Calculated properties

formula; symmetry; functional; onset of direct absorption at 1 per μm [eV]; calculated onset above band gap [eV]; onset of direct absorption at 10 per μm [eV]; direct absorption at 589 nm [per μm]; efficiency of an ideal solar cell 0.5 μm thick by direct absorption [%]
NaYI4; P2/m; r2SCAN+rVV10 shifted to the HSE06 gap; 3.39; 0.15; 4.37; 0.00; 1.6
C10H18BF3NO3PS; P-1; r2SCAN+rVV10 shifted to the HSE06 gap; 4.43; 0.03; 4.44; 0.00; 0.0
MgZnSnF6; P312; r2SCAN shifted to the HSE06 gap; 5.28; 0.31; 5.51; 0.00; 0.0
C6H21BN3P; Cc; r2SCAN+rVV10 shifted to the HSE06 gap; 6.50; 0.33; 7.01; 0.00; 0.0
CaCrO4·H2O; Pbca; r2SCAN shifted to the HSE06 gap; 4.34; 0.00; 4.41; 0.00; 0.0
Mn2(SO3)(OH)2; Pnma; r2SCAN+U shifted to the HSE06 gap; 5.32; 0.26; 5.95; 0.00; 0.0
MnInMoF6; P-31c; r2SCAN+U shifted to the HSE06 gap; 4.13; 0.25; 4.35; 0.00; 0.0
K2EuBr4; Pbam; r2SCAN+rVV10 shifted to the HSE06 gap; 3.58; 0.35; 4.28; 0.00; 1.4
Rb3Cm(PO4)2; P-3m1; r2SCAN shifted to the HSE06 gap; 6.69; 0.69; 7.79; 0.00; 0.0
Mg14ZnMnO16; Pmmm; r2SCAN+U shifted to the HSE06 gap; 5.13; 1.26; 6.44; 0.00; 0.0
BaTh(PO4)2; C2; r2SCAN shifted to the HSE06 gap; 7.26; 0.12; 7.52; 0.00; 0.0
K2PbHgI4; C2/m; r2SCAN+rVV10 shifted to the HSE06 gap; 3.29; 0.23; 3.94; 0.00; 2.5
KTl2NpBr6; P21/c; r2SCAN+rVV10 shifted to the HSE06 gap; 4.52; 0.82; 4.90; 0.00; 0.1
AsO2; Pnma; r2SCAN+rVV10 shifted to the HSE06 gap; 5.77; 0.23; 5.95; 0.00; 0.0
FeScTeO6; P42nm; r2SCAN+U shifted to the HSE06 gap; 3.78; 0.51; 4.16; 0.00; 0.4
K5SbO4F2; Amm2; r2SCAN shifted to the HSE06 gap; 5.10; 0.27; 5.44; 0.00; 0.0
Gd4Si2O7Se3; I41/amd; r2SCAN shifted to the HSE06 gap; 3.21; 0.15; 3.86; 0.00; 2.7
Li2PbCdBr6; R3; r2SCAN+rVV10 shifted to the HSE06 gap; 4.12; 0.17; 4.14; 0.00; 0.0
PbGa2O4; Ama2; r2SCAN shifted to the HSE06 gap; 4.80; 0.02; 5.00; 0.00; 0.0
K2NaGa3F12; R-3m; r2SCAN shifted to the HSE06 gap; 8.10; 0.30; 8.92; 0.00; 0.0
CsCu2SbCl6; R-3; r2SCAN+rVV10 shifted to the HSE06 gap; 3.51; 0.19; 3.66; 0.00; 1.1
CaScF5; C2/c; r2SCAN shifted to the HSE06 gap; 9.21; 0.24; 9.38; 0.00; 0.0
C8H11N5O3; P-1; r2SCAN+rVV10 shifted to the HSE06 gap; 4.29; 0.08; 4.38; 0.00; 0.0
CaCrO2Br; C2/m; r2SCAN+U shifted to the HSE06 gap; 4.01; 0.01; 4.31; 0.00; 0.0